Computed values

| compound | space group | theory | result |
|---|---|---|---|
| LiBe4P3 | I4mm | r²SCAN | unit cell volume 229.1 Å³; number of atoms in the cell 16 |
| Sc3RuGaAl2Ge2 | Amm2, No. 38 | GGA-PBEsol | volume of the conventional unit cell 307.0 Å³; number of formula units Z 2; volume per atom 17.05 Å³ |
| V8Cr | I4/mmm, No. 139 | r²SCAN | unit cell volume (Z = 2) 236.7 Å³; volume per atom 13.15 Å³ |
| In3Al3P3SbAs2 | Pm, No. 6 | r²SCAN | conventional cell volume 301.1 Å³; number of atoms in the cell 12 |
| Ga2Al3PSb4 | R3m | HSE | volume of the unit cell (hexagonal axes) 818.4 Å³; number of formula units Z 3 |
| BeCN2 | I-4m2, No. 119 | TM | cell volume V (8 atoms) 75.03 Å³; volume per atom 9.378 Å³ |
| VMoO5 | P4/n | r2SCAN+D3(BJ) | conventional cell volume 179.7 Å³; number of atoms in the cell 14 |
| Pa2NiSbP | P6_3/mmc, No. 194 | r²SCAN | conventional cell volume 212.0 Å³; number of atoms in the cell 10 |